Simulation summary

Formula & Symmetry & Functional & Colour CIELAB (L*) & Colour CIELAB (a*) & Colour CIELAB (b*) & Colour CIELAB (C*) \\
\hline
cubic HfMoMn4 & F-43m & r2SCAN meta-GGA & 79 & 0.00 & 0.00 & 0.00 \\
orthorhombic HfZrSb & Pnma & r2SCAN meta-GGA & 75 & 1 & 2 & 2 \\
rhombohedral RuRh2Pt & R-3m & r2SCAN meta-GGA & 91 & 0.00 & 3 & 3 \\
tetragonal Mn2TaGe & I4/mmm & r2SCAN meta-GGA & 80 & 1 & 1 & 2 \\
rhombohedral Pd3Te4 & R-3m & r²SCAN+rVV10 & 88 & 0.00 & 5 & 5 \\
Heusler Ni2ZrSn & - & r2SCAN meta-GGA & 73 & -2 & -1 & 2 \\
CaZnAl & Pnma & r2SCAN meta-GGA & 84 & -2 & 4 & 4 \\
tetragonal La2PdAu3Zn4 & P-4m2 & r2SCAN meta-GGA & 81 & 0.00 & 1 & 1 \\
orthorhombic Sr2Ir3 & Cmce & r2SCAN meta-GGA & 77 & 1 & 1 & 1 \\
tetragonal GdFe2Ge2 & I4/mmm & r2SCAN meta-GGA & 74 & 1 & 7 & 7 \\
Sr2AgSn5 & I4mm & r2SCAN meta-GGA & 84 & -1 & 0.00 & 1 \\
orthorhombic Y4NiIr3 & Pmmm & r2SCAN meta-GGA & 74 & 9 & 13 & 16 \\